First-principles data

compound & space group & theory & calculated band gap [eV] \\
\hline
SrCaCu$_2$H$_6$ & C2/c, no. 15 & HSE06 & 2.01 \\